First-principles data

PdSn2 (space group Cmce); r2SCAN; unit cell volume (Z = 8) 523.7 Å³; volume per atom 21.82 Å³
CoGeN2 (space group P63/mmc, no. 194); LDA; unit cell volume (Z = 2) 79.11 Å³